Computed values

1. K2MoO3(SeO3) (P21/c): r²SCAN shifted to the HSE06 gap lowest photon energy with direct absorption coefficient α_dir ≥ 1 μm⁻¹ 4.84 eV, calculated blueshift of the absorption onset from the bandgap 0.06 eV, lowest photon energy with direct absorption coefficient α_dir ≥ 10 μm⁻¹ 5.35 eV, α_direct at λ = 589 nm 0.00 per μm, ideal solar cell efficiency η (thickness L = 0.5 μm, direct absorption) 0.0 %
2. LiCeOTe (P4/nmm): r²SCAN shifted to the HSE06 gap lowest photon energy with direct absorption coefficient α_dir ≥ 1 μm⁻¹ 3.11 eV, calculated blueshift of the absorption onset from the bandgap 0.30 eV, lowest photon energy with direct absorption coefficient α_dir ≥ 10 μm⁻¹ 5.13 eV, α_direct at λ = 589 nm 0.00 per μm, ideal solar cell efficiency η (thickness L = 0.5 μm, direct absorption) 2.6 %
3. Zn₃BeS₄ (R3m, rhombohedral): r²SCAN shifted to the HSE06 gap lowest photon energy with direct absorption coefficient α_dir ≥ 1 μm⁻¹ 3.88 eV, calculated blueshift of the absorption onset from the bandgap 0.05 eV, lowest photon energy with direct absorption coefficient α_dir ≥ 10 μm⁻¹ 4.99 eV, α_direct at λ = 589 nm 0.00 per μm, ideal solar cell efficiency η (thickness L = 0.5 μm, direct absorption) 0.1 %
4. RbUBr₆ (rubidium hexabromouranate(V)) (R3̄, rhombohedral): r²SCAN+rVV10 shifted to the HSE06 gap lowest photon energy with direct absorption coefficient α_dir ≥ 1 μm⁻¹ 3.33 eV, calculated blueshift of the absorption onset from the bandgap 0.47 eV, lowest photon energy with direct absorption coefficient α_dir ≥ 10 μm⁻¹ 3.43 eV, α_direct at λ = 589 nm 0.00 per μm, ideal solar cell efficiency η (thickness L = 0.5 μm, direct absorption) 2.2 %
5. Li₂U₃V₂O₁₅ (I4₁/amd, tetragonal): r²SCAN shifted to the HSE06 gap lowest photon energy with direct absorption coefficient α_dir ≥ 1 μm⁻¹ 4.40 eV, calculated blueshift of the absorption onset from the bandgap 0.13 eV, lowest photon energy with direct absorption coefficient α_dir ≥ 10 μm⁻¹ 4.47 eV, α_direct at λ = 589 nm 0.00 per μm, ideal solar cell efficiency η (thickness L = 0.5 μm, direct absorption) 0.0 %
6. Sm₃DyO₆ (R3̄, rhombohedral): r²SCAN shifted to the HSE06 gap (remark: 4f levels left out) lowest photon energy with direct absorption coefficient α_dir ≥ 1 μm⁻¹ 5.57 eV, calculated blueshift of the absorption onset from the bandgap 0.08 eV, lowest photon energy with direct absorption coefficient α_dir ≥ 10 μm⁻¹ 6.44 eV, α_direct at λ = 589 nm 0.00 per μm, ideal solar cell efficiency η (thickness L = 0.5 μm, direct absorption) 0.0 %
7. YZr₅Si₅O₂₀(PO₄) (C222, orthorhombic): r²SCAN shifted to the HSE06 gap lowest photon energy with direct absorption coefficient α_dir ≥ 1 μm⁻¹ 6.11 eV, calculated blueshift of the absorption onset from the bandgap 0.27 eV, lowest photon energy with direct absorption coefficient α_dir ≥ 10 μm⁻¹ 6.76 eV, α_direct at λ = 589 nm 0.00 per μm, ideal solar cell efficiency η (thickness L = 0.5 μm, direct absorption) 0.0 %
8. MgFe₂(PO₄)₂(OH)₂·8H₂O (P1̄, triclinic): r²SCAN+U shifted to the HSE06 gap lowest photon energy with direct absorption coefficient α_dir ≥ 1 μm⁻¹ 3.87 eV, calculated blueshift of the absorption onset from the bandgap 0.03 eV, lowest photon energy with direct absorption coefficient α_dir ≥ 10 μm⁻¹ 4.43 eV, α_direct at λ = 589 nm 0.00 per μm, ideal solar cell efficiency η (thickness L = 0.5 μm, direct absorption) 0.1 %